DFT results

[HSE06] Ni2AlO4 (I4_1/amd): spin polarization ratio near the Fermi energy = 100 %